DFT results

formula & symmetry & system & functional & result \\
\hline
Mn3SnO6 & Pc & - & r2SCAN+U & convex hull distance ΔE_hull 87 meV per atom; crystallographic density D_x 5.77 g cm⁻³; DFT+SOC formation energy -1.944 eV atom⁻¹ \\
RbK3F4 & Cmmm, #65 & - & DFT-r2SCAN & electron effective mass along c 0.53 m_e; m_e* along b 0.53 m_e; conduction-band effective mass along a 0.54 m_e \\
RbBeAs & P-6m2, #187 & - & MACE-MPA-0 (machine-learned potential) & isotropic shear modulus μ (Hill approximation) 27.63 GPa; isotropic Young's modulus in the Voigt–Reuss–Hill (VRH) scheme 68.27 GPa; elastic modulus C11 108.2 GPa; elastic modulus C12 28.53 GPa; elastic modulus C13 15.84 GPa; elastic modulus C33 65.34 GPa \\
FrPu2Cl6 & C2/m, #12 & - & r2SCAN+rVV10 shifted to the HSE06 gap & index of refraction along b at a wavelength of 589 nm 1.58; RI at 589 nm (vibration direction 30° from a) 1.79; n (λ = 589 nm, E at 31° to c) 1.82 \\
Mg2Ni3Sb & R-3m & - & DFT-r2SCAN & V_zz(Mg) -0.85 ×10²¹ V/m²; magnesium electric field gradient (EFG) asymmetry parameter 0.00; absolute value of eQV_zz/h at the magnesium nucleus 4.09 MHz; position of the highest-frequency peak in the magnesium NQR spectrum 1.23 MHz; V_zz(Ni) 3.91 ×10²¹ V/m²; nickel electric field gradient (EFG) asymmetry parameter 0.73 \\
Sr4SnN4 & P-1 & (101) surface & r2SCAN+U & γ_surf 0.8 J/m^2 \\
Nd2Si2O7 (neodymium pyrosilicate) & P2_1/c, #14 & - & DFT-r2SCAN & highest infrared-active longitudinal optical mode frequency 1050 cm-1 \\
Sr3Zn2Ge2 & C2/m, #12 & - & DFT-r2SCAN & NN Zn–Ge separation 2.57 Å; NN Sr–Zn separation 3.17 Å \\
TiW2NiSi4 & Pm, #6 & - & DFT-HSE06 & density of states N(E) averaged over approximately E_F ± 0.2 eV 0.487 states/eV per atom \\
Sn2ZnO3 & P2_1/m, #11 & - & DFT-PBEsol & low-frequency dielectric constant 18 \\
NiPtCu2 & C2/m & - & DFT-r2SCAN & modulus of rigidity (G) 74.6 GPa; Young's modulus 199 GPa; Poisson's ratio ν 0.33; crystallographic density D_x 12.9 g cm⁻³; bulk modulus 201 GPa; universal anisotropy index A^U 1.4 \\
Y4Ru2Au & R-3m & - & DFT-r2SCAN & D(E_F) 0.50 per eV per atom \\